DFT results

[DFT (r2SCAN)] Zn₃GaCr₈S₁₆ (No. 160): energy above the convex hull = 8 meV/atom, atomisation energy per atom = 3.98 eV/atom, density of states at the Fermi level = 0.24 per eV per atom, unenhanced Sommerfeld coefficient γ = 15.7 mJ/(mol K²), theoretical density = 3.96 g/cc
[DFT (r2SCAN)] La₂Fe₃Al₉ (No. 15): energy above the convex hull = 94 meV/atom, atomisation energy per atom = 4.16 eV/atom, density of states at the Fermi level = 0.48 per eV per atom, unenhanced Sommerfeld coefficient γ = 15.8 mJ/(mol K²), theoretical density = 4.67 g/cc